Computed values

formula & symmetry & system & method & result \\
\hline
(VₓNb₁₋ₓ)₂O₅ (x = 0.375) & C2/c & substitutionally disordered alloy & HSE06 & calculated band gap including spin-orbit coupling 3.19 eV; calculated lowest direct bandgap 3.45 eV; calculated band-gap bowing 1.49 eV \\
PtCoZrSc & F4̄3m & - & r²SCAN & calculated band gap including spin-orbit coupling 0.00 eV \\